Calculated properties

| formula | symmetry | functional | net moment [μB/formula unit] |
|---|---|---|---|
| Ga1 Rh4 V2 Zn1 | No. 123 | GGA-PBE | 2.3 |
| As1 Li1 O5 Th3 | No. 166 | r²SCAN | 0.00 |
| Li2 Mg1 Ni1 | No. 99 | r²SCAN | 0.00 |
| Ga1 Ir3 Mn4 | No. 119 | r²SCAN | 0.00 |
| Hf1 Ni2 Ti3 | No. 63 | r²SCAN | 0.54 |
| Fe4 Si7 Ta4 | No. 139 | r²SCAN | 0.00 |
| CuBeSi3As5 | P1 | r²SCAN | 0.00 |
| Na2Hf2Sb2O | I4/mmm | r²SCAN | 0.00 |